{"compound": "Sr3Sn4Sb", "space_group": "I4/mcm", "method": "DFT (r2SCAN)", "density of states at the Fermi energy including spin-orbit interaction [per eV per atom]": 0.52}
{"compound": "orthorhombic La4CuIn3 intermetallic", "space_group": "Pmm2", "system": "uniaxially strained by -1% along [010]", "method": "hybrid DFT (HSE06)", "mean atomic volume [Å^3/atom]": 31.2}